First-principles data

Calculations on Na$_{2}$BaSi$_{2}$O$_{6}$ (P2$_{1}$, #4) with r2SCAN yield a P$_{sp}$ of 4.9 μC/cm², an upper bound on the polarization switching barrier of 28.8 meV/atom, an upper limit on the depth of the polar energy well of 28.8 meV/atom, an upper limit on the intrinsic ferroelectric switching field E$_{sw}$ of 160 MV/cm and a nonpolar reference energy per atom above the polar state of 28.8 meV/atom.